{"formula": "Ag2CrO4", "sg": "Fd-3m", "xc": "r²SCAN shifted to the HSE06 gap", "absorption coefficient at 589 nm from direct transitions [per μm]": 0.00, "photovoltaic efficiency limit of a 0.5 μm film from direct optical transitions [%]": 12.6}
{"formula": "ZnMnCr4Se8", "sg": "F-43m", "xc": "r²SCAN shifted to the HSE06 gap", "absorption coefficient at 589 nm from direct transitions [per μm]": 6.1, "photovoltaic efficiency limit of a 0.5 μm film from direct optical transitions [%]": 12.8}
{"formula": "Cr4 S8 Sn1", "sg": "F-43m", "xc": "r²SCAN shifted to the HSE06 gap", "absorption coefficient at 589 nm from direct transitions [per μm]": 15, "photovoltaic efficiency limit of a 0.5 μm film from direct optical transitions [%]": 25.7}
{"formula": "Hg1 Rb1 Te1 Tl1", "sg": "F-43m", "xc": "r²SCAN+rVV10 shifted to the HSE06 gap", "absorption coefficient at 589 nm from direct transitions [per μm]": 18, "photovoltaic efficiency limit of a 0.5 μm film from direct optical transitions [%]": 28.2}
{"formula": "Hg1 S4 Zn3", "sg": "P-43m", "xc": "r²SCAN shifted to the HSE06 gap", "absorption coefficient at 589 nm from direct transitions [per μm]": 0.00, "photovoltaic efficiency limit of a 0.5 μm film from direct optical transitions [%]": 14.0}
{"formula": "Sr2BiInO6", "sg": "Pn-3", "xc": "r²SCAN shifted to the HSE06 gap", "absorption coefficient at 589 nm from direct transitions [per μm]": 0.00, "photovoltaic efficiency limit of a 0.5 μm film from direct optical transitions [%]": 7.6}
{"formula": "CsKBiF6", "sg": "P-31c", "xc": "r²SCAN shifted to the HSE06 gap", "absorption coefficient at 589 nm from direct transitions [per μm]": 0.00}
{"formula": "Bi1 Nb1 O6 Sr2", "sg": "Pn-3", "xc": "r²SCAN shifted to the HSE06 gap + SOC", "absorption coefficient at 589 nm from direct transitions [per μm]": 0.00, "photovoltaic efficiency limit of a 0.5 μm film from direct optical transitions [%]": 7.1}